Computed values

formula	space group	functional	magnetic moment [μB per atom]
Be$_2$SiO$_4$	I$\bar{4}$2d	r²SCAN	0.00
SbBO4	I41/amd	GGA-PBE	0.00
MgNiGa	Imma	r²SCAN	0.00
Ca3Y5Cu2Zn2	Pm	r²SCAN	0.00